DFT results

At the DFT (r2SCAN) level, FeV₂Se₄ (Pm) shows a unit-cell volume of 141.3 Å³ and a number of atoms in the cell of 7.